Compound & Symmetry & Method & Result \\
\hline
W$_{6}$PtAl & P4/mmm, #123 & GGA-PBEsol & conventional cell volume 123.0 Å³; number of atoms in the cell 8; volume per atom 15.37 Å³ \\
YAuSb & P6$_{3}$/mmc, #194 & r²SCAN & conventional cell volume (12 atoms) 295.2 Å³ \\